Computed values

PaPtZn2 [Fm-3m] | r²SCAN | unit-cell volume (Z = 4): 284.0 Å³ | volume per atom: 17.75 Å³
Cd$_3$Sn$_3$Se$_2$Te$_4$ [#12] | PET-MAD-S 1.6 (machine-learned potential) | unit-cell volume (Z = 2): 686.7 Å³ | volume per atom: 28.61 Å³
WInO$_4$ [#65] | r²SCAN | unit-cell volume (12 atoms): 145.5 Å³
cubic SrF$_2$ | PET-MAD-S 1.6 (machine-learned potential) | unit-cell volume (12 atoms): 194.6 Å³
HfNb$_3$ [#187] | LDA | unit-cell volume (Z = 1): 73.32 Å³
Bi$_2$O$_2$Te [#139] | r²SCAN+D3(BJ) | unit-cell volume: 200.1 Å³ | number of formula units Z: 2
LaW$_2$MnO$_8$ [#2] | PBE+U | unit-cell volume: 343.4 Å³ | number of atoms in the cell: 24
Ba$_3$HfTi$_2$P$_6$ [#12] | r²SCAN+D3(BJ)+SOC | unit-cell volume: 551.9 Å³ | number of atoms in the cell: 24